1. AlTi4C3 (10-10) [No. 194], terminated by Al (out of Ti2AlC2), with 2 Ti (out of Ti4C2), 2 C (out of Ti2AlC2), Ti2Al (out of Ti2AlC2), Ti2C2 (out of Ti4C2), Ti2C2 (out of Ti2AlC2) and Ti2AlC2 beneath: r2SCAN meta-GGA outer atoms move out from slab middle (Al) -0.49 Å
2. orthorhombic Cu2GeSe3 (010) [No. 44], CuSe-terminated, with GeSe beneath: r2SCAN meta-GGA outer atoms move out from slab middle (Cu) -0.54 Å, outer atoms move out from slab middle (Se) 0.05 Å
3. Al4CoSc2Ge2 (103) [No. 139], Sc-terminated, with Al beneath: r2SCAN meta-GGA outer atoms move out from slab middle (Sc) -0.45 Å
4. HfNi3 [R-3m], (0001) surface, ending in Hf over 3 Ni: r2SCAN meta-GGA outer atoms move out from slab middle (Hf) -0.06 Å
5. Fe3Si4 (20-1) [No. 12], Si-terminated, with Si and Fe beneath: r2SCAN meta-GGA outer atoms move out from slab middle (Si) -0.47 Å
6. HfAgF5 (010) [No. 71], F-terminated, with AgHfF3 beneath: r2SCAN meta-GGA outer atoms move out from slab middle (F) -0.06 Å
7. ZrS3 [P21/m], (102) surface, ending in S over S, Zr, S, S, S and S: r²SCAN+rVV10 outer atoms move out from slab middle (S) -0.20 Å
8. NaRbS (100) [No. 129], terminated by half a layer of NaRbS, with NaRbS beneath: r²SCAN+rVV10 outer atoms move out from slab middle (Rb) 0.02 Å, outer atoms move out from slab middle (Na) -0.03 Å, outer atoms move out from slab middle (S) -0.26 Å
9. IrSr3LiO6 (010) [No. 15], terminated by 2 Sr, with 2 O beneath: r2SCAN meta-GGA outer atoms move out from slab middle (Sr) -0.21 Å
10. BaAg2SnS4 [I222], (001) surface, ending in Ag over 2 S: r2SCAN meta-GGA outer atoms move out from slab middle (Ag) -0.20 Å
11. CaSr5O6 (111) [No. 12], Sr2O2-terminated, with SrCaO2 beneath: r2SCAN meta-GGA outer atoms move out from slab middle (O) -0.17 Å, outer atoms move out from slab middle (Sr) -0.03 Å
12. HfSn2 [P6222], (0001) surface, ending in HfSn2 over HfSn2: r2SCAN meta-GGA outer atoms move out from slab middle (Hf) -0.14 Å, outer atoms move out from slab middle (Sn) 0.14 Å